| formula | symmetry | functional | calculated bandgap [eV] |
|---|---|---|---|
| orthorhombic Nb2O6Pd | #71 | HSE | 1.71 |